Calculations on Hf1 Mg1 Sc1 in P4/nmm with r2SCAN meta-GGA yield an interband imaginary permittivity ε″ at 0.5 eV of 92, an interband imaginary permittivity ε″ at 0.75 eV of 58, an interband imaginary permittivity ε″ at 1 eV of 41, an interband imaginary permittivity ε″ at 1.25 eV of 32, an interband imaginary permittivity ε″ at 1.5 eV of 29 and an interband imaginary permittivity ε″ at 2 eV of 20. With r2SCAN meta-GGA, we obtain for Al1 Fe1 Ni1 V1 in F$\bar{4}$3m an interband imaginary permittivity ε″ at 3 eV of 24 and an interband imaginary permittivity ε″ at 5 eV of 5.6. Calculations on Mn3GaN in Pm-3m with r2SCAN meta-GGA yield an interband imaginary permittivity ε″ at 0.5 eV of 49, an interband imaginary permittivity ε″ at 0.75 eV of 18, an interband imaginary permittivity ε″ at 1 eV of 16, an interband imaginary permittivity ε″ at 1.25 eV of 18, an interband imaginary permittivity ε″ at 1.5 eV of 16 and an interband imaginary permittivity ε″ at 2 eV of 14. Calculations on Y2PdAg in P21/m with r2SCAN meta-GGA yield an interband imaginary permittivity ε″ at 0.5 eV of 56, an interband imaginary permittivity ε″ at 0.75 eV of 53, an interband imaginary permittivity ε″ at 1 eV of 35, an interband imaginary permittivity ε″ at 1.25 eV of 25, an interband imaginary permittivity ε″ at 1.5 eV of 18 and an interband imaginary permittivity ε″ at 2 eV of 12. With r2SCAN meta-GGA, we obtain for Al6 Ca1 Pd4 in P$\bar{6}$m2 an interband imaginary permittivity ε″ at 3 eV of 7.7 and an interband imaginary permittivity ε″ at 5 eV of 6.1. With r²SCAN+rVV10, we obtain for Y6BTe5 in C2/m an interband imaginary permittivity ε″ at 0.5 eV of 10, an interband imaginary permittivity ε″ at 0.75 eV of 3.5, an interband imaginary permittivity ε″ at 1 eV of 4.1, an interband imaginary permittivity ε″ at 1.25 eV of 4.9, an interband imaginary permittivity ε″ at 1.5 eV of 4.0 and an interband imaginary permittivity ε″ at 2 eV of 6.2. Calculations on Eu3O(OH)4 in P-3m1 with r²SCAN+rVV10 yield an interband imaginary permittivity ε″ at 0.5 eV of 7.5, an interband imaginary permittivity ε″ at 0.75 eV of 4.3, an interband imaginary permittivity ε″ at 1 eV of 4.1, an interband imaginary permittivity ε″ at 1.25 eV of 4.1, an interband imaginary permittivity ε″ at 1.5 eV of 2.7 and an interband imaginary permittivity ε″ at 2 eV of 1.9. With r2SCAN meta-GGA, we obtain for C4 Mo1 Ta4 in I4/m an interband imaginary permittivity ε″ at 3 eV of 15 and an interband imaginary permittivity ε″ at 5 eV of 11. With r2SCAN meta-GGA, we obtain for Au4 Bi1 Ge1 in F$\bar{4}$3m an interband imaginary permittivity ε″ at 3 eV of 22 and an interband imaginary permittivity ε″ at 5 eV of 6.7. With r2SCAN meta-GGA, we obtain for Ge4 Y1 Zr1 in Amm2 an interband imaginary permittivity ε″ at 0.5 eV of 58, an interband imaginary permittivity ε″ at 0.75 eV of 40, an interband imaginary permittivity ε″ at 1 eV of 34, an interband imaginary permittivity ε″ at 1.25 eV of 32, an interband imaginary permittivity ε″ at 1.5 eV of 29 and an interband imaginary permittivity ε″ at 2 eV of 19. Calculations on Co1 Fe1 Pt1 Ta1 in Pmmm with r2SCAN meta-GGA yield an interband imaginary permittivity ε″ at 0.5 eV of 14, an interband imaginary permittivity ε″ at 0.75 eV of 14, an interband imaginary permittivity ε″ at 1 eV of 20, an interband imaginary permittivity ε″ at 1.25 eV of 28, an interband imaginary permittivity ε″ at 1.5 eV of 35 and an interband imaginary permittivity ε″ at 2 eV of 38. Calculations on ZrAu5 in P-62m with r2SCAN meta-GGA yield an interband imaginary permittivity ε″ at 0.5 eV of 58, an interband imaginary permittivity ε″ at 0.75 eV of 26, an interband imaginary permittivity ε″ at 1 eV of 13, an interband imaginary permittivity ε″ at 1.25 eV of 11, an interband imaginary permittivity ε″ at 1.5 eV of 11 and an interband imaginary permittivity ε″ at 2 eV of 17.